DFT results

We ran PET-OMat-S (machine-learned potential) on TaNb<sub>3</sub>W<sub>2</sub>Zn<sub>2</sub> (I4mm, no. 107) and found that its volume of the unit cell is 268.9 Å³ and its number of formula units Z is 2.
We ran DFT-r2SCAN on spinel Sn3N4 (Fd-3m) and found that its unit-cell volume (56 atoms) is 740.3 Å³.